Calculated properties

Crystal, Space group, Method, Volume of the conventional unit cell [Å³], Number of formula units Z
Sn3Ge, P-4m2, r²SCAN+rVV10, 126.7, 1